First-principles data

With r2SCAN meta-GGA, we obtain for the nickel arsenide Ni$_3$As (I$\bar{4}$) an avg. Bader vol. (Ni) of 11.0 Å3 and an avg. Bader vol. (As) of 13.8 Å3. Calculations on C$_{24}$H$_{16}$Cd$_2$N$_{14}$O$_6$ (P$\bar{1}$) with r2SCAN+rVV10 yield a mean atomic volume of 10.5 A^3/atom. Calculations on orthorhombic triiron boride with r2SCAN meta-GGA yield a wavenumber shift per unit pressure of the highest-lying mode of 4.1 cm-1/GPa, a Gruneisen parameter of the highest phonon mode of 1.37, a minimum mode Grüneisen parameter for frequencies at or above 50 cm-1 of 0.4 and an incompressibility of 207 GPa. Calculations on intermetallic Ca$_5$Mg$_2$Al (Pbam) with r2SCAN meta-GGA yield an avg. Bader vol. (Ca) of 19.3 Å3, an avg. Bader vol. (Mg) of 53.1 Å3 and an avg. Bader vol. (Al) of 58.2 Å3. Calculations on pirquitasite (silver zinc tin sulfide) (I$\bar{4}$) (300 K) with r2SCAN meta-GGA yield a cutoff frequency for 50% of the phonon heat transport in 100 nm grains of 35 cm^-1 and a cutoff frequency for 90% of the phonon heat transport in 100 nm grains of 101 cm^-1. Calculations on the molybdenum manganese iron boride Mo$_2$MnFe$_5$B$_2$ (P4/mbm) with r2SCAN meta-GGA yield an avg. Bader vol. (Mo) of 13.8 Å3, an avg. Bader vol. (Mn) of 11.1 Å3, an avg. Bader vol. (Fe) of 10.6 Å3 and an avg. Bader vol. (B) of 8.2 Å3. With r2SCAN meta-GGA, we obtain for intermetallic Mg$_2$Ag$_3$Ga$_8$ (C2/m) an avg. Bader vol. (Mg) of 7.5 Å3, an avg. Bader vol. (Ag) of 20.6 Å3 and an avg. Bader vol. (Ga) of 21.3 Å3. With r2SCAN meta-GGA, we obtain for the nickel ruthenium zinc germanide NiRuZnGe (Pmmm) an ε″ (interband, 0.5 eV) of 22, an ε″ (interband, 0.75 eV) of 19, an ε″ (interband, 1 eV) of 23, an ε″ (interband, 1.25 eV) of 26, an ε″ (interband, 1.5 eV) of 29 and an ε″ (interband, 2 eV) of 20.